DFT results

| formula | space group | method | superconducting critical temperature Tc (anisotropic Migdal–Eliashberg) [K] |
|---|---|---|---|
| ZrSiTe (zirconium silicon telluride) | P4/nmm, tetragonal | anisotropic Eliashberg theory in PBEsol | 0.0 |
| TiNb10Cu | P4mm, tetragonal | anisotropic Eliashberg theory in PBEsol | 13.6 |